DFT results

Mg2RhAg (space group P4/mmm) by r2SCAN+rVV10 -> calculated density 6.70 g/cm^3, energy above the lowest-energy combination of other phases -1 meV atom⁻¹, cohesion energy 3.52 eV per atom, DOS(EF) 0.31 per eV per atom
Cu2SnTe2S (space group Cmc21) by r²SCAN -> calculated density 5.76 g/cm^3, energy above the lowest-energy combination of other phases 59 meV atom⁻¹, cohesion energy 3.30 eV per atom, DOS(EF) 0.05 per eV per atom
amorphous Sb18As8Te47Se27 by r2SCAN+rVV10 (remark: a learned potential made the glass) -> mass density (ρ) 5.45 g/cm^3
NaPb2BiSe2S2 (space group R-3m) by r2SCAN+rVV10 -> calculated density 6.77 g/cm^3, energy above the lowest-energy combination of other phases 20 meV atom⁻¹, cohesion energy 3.44 eV per atom
hafnium silicon aluminum oxide glass (Si/(Hf+Si+Al) = 0.39, Al/(Hf+Si+Al) = 0.14) by r2SCAN+rVV10 (remark: a learned potential made the glass) -> mass density (ρ) 5.655 g/cm^3, Young's modulus (Y) 102.071 GPa, average number of nearest neighbors per cation 5.054, average distance between bonded atoms 1.917 Å, per-atom formation energy -3.315 eV per atom
ZnAl2SnN4 (space group I-42m) by r²SCAN -> calculated density 5.16 g/cm^3, energy above the lowest-energy combination of other phases 33 meV atom⁻¹, cohesion energy 4.71 eV per atom
silicon aluminum oxide glass (Si0.78Al0.22O1.89) by r2SCAN+rVV10 (remark: a learned potential made the glass) -> mass density (ρ) 2.358 g/cm^3, Young's modulus (Y) 78.571 GPa, average number of nearest neighbors per cation 4.014, average distance between bonded atoms 1.648 Å, per-atom formation energy -2.998 eV per atom
AgInS2 (space group P-4m2) by r2SCAN+rVV10 -> calculated density 4.92 g/cm^3, energy above the lowest-energy combination of other phases 10 meV atom⁻¹, cohesion energy 3.52 eV per atom [measured: AgInS2 (chalcopyrite, I-42d): density 4.97 g/cm³]
Y3Ge2Te (space group Pmmn) by r²SCAN -> calculated density 5.98 g/cm^3, energy above the lowest-energy combination of other phases 96 meV atom⁻¹, cohesion energy 4.91 eV per atom, DOS(EF) 0.41 per eV per atom
Co2HfGe2 (space group I4/mmm) by r²SCAN -> calculated density 10.38 g/cm^3, mean nearest-neighbour (NN) spacing 2.408 Å, a 3.772 Å, lattice constant c 9.927 Å, avg. distance from Ge to its 5 NNs 2.304 Å
Ba3Sr2CaO6 (space group P-62m) by r²SCAN -> calculated density 5.507 g/cm^3, mean nearest-neighbour (NN) spacing 2.567 Å, a 6.286 Å, lattice constant c 6.374 Å, avg. distance from Sr to its 6 NNs 2.604 Å, avg. distance from Ca to its 6 NNs 2.515 Å
Gd6RuBi2 (space group P-62m) by r²SCAN -> calculated density 9.42 g/cm^3, energy above the lowest-energy combination of other phases -24 meV atom⁻¹, cohesion energy 4.54 eV per atom
Sr2CaSnSe4 (space group P2/m) by r²SCAN -> calculated density 4.649 g/cm^3, mean nearest-neighbour (NN) spacing 3.044 Å, a 7.508 Å, cell parameter along the b axis 4.343 Å, lattice constant c 7.550 Å, β (conventional cell) 109.4 deg
wurtz-stannite Ag2CdGeS4 by r2SCAN+rVV10 -> calculated density 4.85 g/cm^3, energy above the lowest-energy combination of other phases -9 meV atom⁻¹, cohesion energy 3.42 eV per atom [measured: density 4.8334 g/cm³ (orthorhombic, Pmn2_1, X-ray density)]
SiAlON glass (23.7 at.% Si, 13.9 at.% Al, 50.5 at.% O and 11.9 at.% N) by r2SCAN+rVV10 (remark: a learned potential made the glass) -> mass density (ρ) 2.67 g/cm^3
GaN by r2SCAN+rVV10 -> calculated density 6.15 g/cm^3, energy above the lowest-energy combination of other phases -690 meV atom⁻¹, cohesion energy 4.63 eV per atom [measured: density 6.1 g/cm³ (wurtzite, 300 K), cohesive energy 4.48 eV per atom]
silicon zinc aluminum oxide glass (Zn/(Si+Zn+Al) = 0.24, Al/(Si+Zn+Al) = 0.06) by r2SCAN+rVV10 (remark: a learned potential made the glass) -> mass density (ρ) 2.74 g/cm^3
Zn2GaSbN4 (space group Pm) by r2SCAN+rVV10 -> calculated density 6.71 g/cm^3, energy above the lowest-energy combination of other phases 154 meV atom⁻¹, cohesion energy 3.61 eV per atom
amorphous Co61Ga20Zr19 by r²SCAN (remark: a learned potential made the glass) -> mass density (ρ) 8.166 g/cm^3, per-atom formation energy -0.138 eV per atom
amorphous Si29S71 by r2SCAN+rVV10 (remark: a learned potential made the glass) -> mass density (ρ) 1.78 g/cm^3
Nb2MoCu (space group P4/mmm) by r²SCAN -> calculated density 9.029 g/cm^3, mean nearest-neighbour (NN) spacing 2.743 Å, a 3.256 Å, lattice constant c 5.989 Å, avg. distance from Nb to its 14 NNs 2.928 Å
Cu2SnPS4F (space group P21), treated as non-magnetic by r2SCAN+rVV10 -> calculated density 4.21 g/cm^3, cohesion energy 3.86 eV per atom
amorphous Zr69Mg31 oxynitride with 23% N by r2SCAN+rVV10 (remark: a learned potential made the glass) -> mass density (ρ) 4.954 g/cm^3, Young's modulus (Y) 140.979 GPa, average number of nearest neighbors per cation 5.705, average distance between bonded atoms 2.117 Å, per-atom formation energy -2.985 eV per atom
Ta6Co7 (space group R-3m) by r2SCAN+rVV10 -> calculated density 14.34 g/cm^3, energy above the lowest-energy combination of other phases 55 meV atom⁻¹, cohesion energy 6.67 eV per atom, DOS(EF) 0.82 per eV per atom
Te-S-Sb glass (38 at.% S and 13 at.% Sb, balance Te) by r2SCAN+rVV10 -> mass density (ρ) 4.759 g/cm^3, Young's modulus (Y) 19.594 GPa, ⟨CN⟩ 2.287, average distance between bonded atoms 2.598 Å
S-Sb glass (33 at.% Sb, balance S) by r2SCAN+rVV10 (remark: a learned potential made the glass) -> mass density (ρ) 3.79 g/cm^3
RbCuSi2 (space group Fd-3m) by r²SCAN -> calculated density 3.58 g/cm^3, energy above the lowest-energy combination of other phases 73 meV atom⁻¹, cohesion energy 3.52 eV per atom, DOS(EF) 0.06 per eV per atom
Ba24Hf5ReO36 (space group P-3) by r2SCANh -> calculated density 6.88 g/cm^3, energy above the lowest-energy combination of other phases 50 meV atom⁻¹
Tl3GeTe3 (space group P-1) by r2SCAN+rVV10 -> calculated density 7.51 g/cm^3, energy above the lowest-energy combination of other phases -14 meV atom⁻¹, cohesion energy 2.95 eV per atom [measured: density 7.61 g/cm³ (experimental density)]
SrCuCrF6 (space group P-31c) by r2SCAN+U -> calculated density 4.04 g/cm^3, energy above the lowest-energy combination of other phases 107 meV atom⁻¹
Rb3AlO3 (space group C2/m) by r²SCAN -> calculated density 4.04 g/cm^3, energy above the lowest-energy combination of other phases -62 meV atom⁻¹, cohesion energy 4.16 eV per atom
amorphous Ga20Si16Ge14S50 by r2SCAN+rVV10 (remark: a learned potential made the glass) -> mass density (ρ) 3.13 g/cm^3